DFT results

c-trizirconium tetranitride, temp. 300 K by r2SCAN meta-GGA → κ_lat without phonon-isotope scattering 7.9 W m-1 K-1, isochoric heat capacity per unit volume 2.82 MJ/(m³ K), anharmonic phonon line width in % of frequency (heat-capacity-weighted average) 1.5, cubic anharmonic force as a percentage of the harmonic force at classical thermal displacements 10
A-site-ordered perovskite SrCu₃Sn₄O₁₂, temp. 300 K by r2SCAN meta-GGA → κ_lat without phonon-isotope scattering 14 W m-1 K-1, isochoric heat capacity per unit volume 2.82 MJ/(m³ K), anharmonic phonon line width in % of frequency (heat-capacity-weighted average) 1.0, cubic anharmonic force as a percentage of the harmonic force at classical thermal displacements 15